Simulation summary

[r2SCAN+rVV10 shifted to the HSE06 gap] RbMg4As2P in P4/mmm: calculated absorption onset energy minus bandgap = 0.35 eV, direct absorption onset at α = 10 μm⁻¹ = 3.14 eV, direct absorption coefficient at 589 nm = 0.60 per μm, theoretical maximum power conversion efficiency of a 0.5 μm thick solar cell from direct absorption = 15.4 %
[DFT (r2SCAN)] YBi₃O₆ in Ia-3: shear modulus of elasticity = 15 GPa, Young's modulus E = 45 GPa
[DFT (r2SCAN)] Sr₃V₂O₃S₄ in P6₃, 300 K: median mean free path Λ of thermal energy carriers = 18 nm, median speed of heat-carrying phonons = 2.1 km s⁻¹, median heat-carrier lifetime = 7.8 ps
[r2SCAN shifted to the HSE06 gap] RbEuPO₄ in Pnma: direct absorption onset at α = 1 μm⁻¹ = 4.32 eV, calculated absorption onset energy minus bandgap = 0.74 eV, direct absorption onset at α = 10 μm⁻¹ = 4.75 eV, direct absorption coefficient at 589 nm = 0.00 per μm, theoretical maximum power conversion efficiency of a 0.5 μm thick solar cell from direct absorption = 0.2 %
[G0W0+BSE] LaAuSeSO₈ in P3m1 (remark: doubtful): binding energy of the lowest zero-momentum exciton = 1.568 eV
[r2SCAN+rVV10] CaAc₂TlN in P4/mmm: average net Bader charge per Ca atom = 1.30 e, average net Bader charge per Ac atom = 1.49 e, average net Bader charge per Tl atom = -2.27 e, average net Bader charge per N atom = -2.00 e
[r2SCAN+rVV10] C₁₂H₂Cl₂N₈O₁₄ in P2₁/c: energy above hull (E_hull) = 745 meV per atom, cohesive energy = 4.79 eV atom⁻¹, ρ_calc = 2.03 g/cm^3
[DFT (PBEsol)] CaSrNF in R3m: volume per atom = 17.3 A^3/atom
[LAK] YB6 in Pm-3m: average DOS within approximately ±0.2 eV of the Fermi level = 0.117 states/eV per atom
[r2SCAN+U] ZnWO₃ in Fddd: bulk modulus K = 178 GPa
[DFT (r2SCAN)] SrCe₂Se₂F₄ in I4/mmm: Sr-site Vzz = -0.89 ×10²¹ V/m², (Vxx − Vyy)/Vzz at the Sr site = 0.20, Sr quadrupolar coupling constant CQ (absolute value) = 6.57 MHz, highest Sr NQR frequency = 1.09 MHz, Se-site Vzz = -4.47 ×10²¹ V/m², (Vxx − Vyy)/Vzz at the Se site = 0.08
[r2SCAN+rVV10] RaAgAmSe₃ in Cmcm: Ag 4d PDOS per atom integrated over occupied states = 9.8, Ag 4d-band center vs. EF (occupied states) = -4.19 eV, Am 6d PDOS per atom integrated over occupied states = 2.1, Am 5f PDOS per atom integrated over occupied states = 6.5, Am 5f-band center vs. EF (occupied states) = -0.78 eV, Se 4p PDOS per atom integrated over occupied states = 4.8